First-principles data

silicon(IV) selenide in Ibam, no. 72, +1.5% uniaxial strain along [100] by HSE06+D3 → d_max from Si to its first coordination shell 2.275 Å